First-principles data

K3B6O10Cl (R3m) by r²SCAN+D4 => volume of the conventional unit cell (hexagonal axes, 60 atoms) 771.0 Å³
YScMnNiIr (Pmmm) by r2SCAN => volume of the conventional unit cell 184.9 Å³, number of atoms in the cell 10, volume per atom 18.49 Å³
hexagonal NaAlSi (P-6m2) by PET-MAD-S 1.6 (machine-learned potential) => volume of the conventional unit cell (3 atoms) 69.96 Å³
cubic FeCoMn2 (F-43m) by MEAM (force field) => volume of the conventional unit cell (16 atoms) 187.8 Å³
orthorhombic Mo2O3S3 (Cmm2) by PBE+D3(BJ) => volume of the conventional unit cell (Z = 2) 352.5 Å³, volume per atom 22.03 Å³
monoclinic BaP3 (C2/m) by r2SCAN => volume of the conventional unit cell 400.5 Å³, number of atoms in the cell 16
trigonal ordered WS1.5Se0.5 (P3m1) by r²SCAN+rVV10 => volume of the conventional unit cell 112.1 Å³, number of atoms in the cell 6
tetragonal HfZr6Al (P4/mmm) by r2SCAN => volume of the conventional unit cell 176.8 Å³, number of formula units Z 1, volume per atom 22.10 Å³
rhombohedral SrTa2O3(PO4)2 (R-3m) by r2SCAN => volume of the conventional unit cell (hexagonal axes) 668.2 Å³, number of formula units Z 3
ZrNbRu2 (P4/mmm) by PBEsol => volume of the conventional unit cell (Z = 1) 64.64 Å³
monoclinic Be2HgZn3S6 (C2) by r2SCAN => volume of the conventional unit cell 444.9 Å³, number of formula units Z 2, volume per atom 18.54 Å³
PtPd (C2/m) by PBE => volume of the conventional unit cell 123.3 Å³, number of atoms in the cell 8
tetragonal ZrTi3Li4 (I4mm) by PBEsol => volume of the conventional unit cell 301.3 Å³, number of formula units Z 2
α-titanium (P63/mmc) by EAM (force field) => volume of the conventional unit cell 35.73 Å³, number of atoms in the cell 2
A-type yttrium sesquioxide (P-3m1) by SevenNet-0 (machine-learned potential) => volume of the conventional unit cell (Z = 1) 69.57 Å³
cubic TiNb2Mo (F-43m) by PBEsol => volume of the conventional unit cell (Z = 4) 262.7 Å³, volume per atom 16.42 Å³
rhombohedral Sr3SnS4 (R3m) by r2SCAN => volume of the conventional unit cell (hexagonal axes) 659.0 Å³, number of atoms in the cell 24
rhombohedral KInC2O6 (R-3) by LDA => volume of the conventional unit cell (hexagonal axes) 375.7 Å³, number of atoms in the cell 30
monoclinic Mg8In2Bi (C2/m) by r2SCAN => volume of the conventional unit cell 510.2 Å³, number of atoms in the cell 22
InSbO2 (P63/mmc) by PBEsol => volume of the conventional unit cell (Z = 2) 127.4 Å³
rhombohedral Zn3Ga5 (R-3m) by HISS => volume of the conventional unit cell (hexagonal axes, 24 atoms) 408.1 Å³
Ta2CN (Cmc21) by BLYP => volume of the conventional unit cell 186.7 Å³, number of atoms in the cell 16, volume per atom 11.67 Å³
Co3Zn (R-3m) by r2SCAN => volume of the conventional unit cell (hexagonal axes) 136.9 Å³, number of atoms in the cell 12, volume per atom 11.41 Å³
monoclinic In2Te (C2/m) by LDA (remark: doubtful) => volume of the conventional unit cell 344.7 Å³, number of formula units Z 4
Sn4CdTe5 (I4/m) by PBEsol => volume of the conventional unit cell (20 atoms) 603.7 Å³, volume per atom 30.18 Å³
orthorhombic MgIn2SnN4 (Pmm2) by WC => volume of the conventional unit cell (8 atoms) 115.9 Å³
orthorhombic silver bismuth sulphide (Amm2) by vdW-DF-C09 => volume of the conventional unit cell 179.8 Å³, number of formula units Z 2, volume per atom 22.48 Å³
tetragonal CaHgMo2O8 (I-4) by r²SCAN+rVV10 => volume of the conventional unit cell (Z = 2) 306.7 Å³
orthorhombic CrPd5Au6 (Immm) by r2SCAN => volume of the conventional unit cell 387.8 Å³, number of atoms in the cell 24
cubic KPb31Se32 (Pm-3m) by r²SCAN+rVV10 => volume of the conventional unit cell (64 atoms) 1849 Å³, volume per atom 28.89 Å³
orthorhombic Fe5Ni (Cmmm) by EAM (force field) => volume of the conventional unit cell (12 atoms) 138.1 Å³
orthorhombic Ti2Ga5Ge (Cmmm) by r2SCAN => volume of the conventional unit cell 247.2 Å³, number of formula units Z 2, volume per atom 15.45 Å³